{"compound": "Rh7As5Se11", "space_group": "R3", "system": "temperature: 600, bands: hse06, carriers: electrons, doping: 19", "method": "AMSET without the carriers' screening of phonons (r2SCAN's bands fitted to HSE06's, with spin-orbit coupling)", "n-type carrier mobility at 600 K computed with AMSET [cm2/V·s]": 87, "electron mobility μe at 600 K along the second-highest-mobility axis (AMSET) [cm2/V·s]": 80, "relative contribution of polar optical phonons to electron scattering in the pure crystal at 600 K [%]": 90, "inverse electron lifetime due to polar phonons in the impurity-free crystal at 600 K [per ps]": 22.6, "electron mobility at n = 10¹⁹ cm⁻³ and 600 K (AMSET) [cm2/V·s]": 66, "σ (AMSET, ne = 10¹⁹ cm⁻³, T = 600 K) [S/cm]": 106}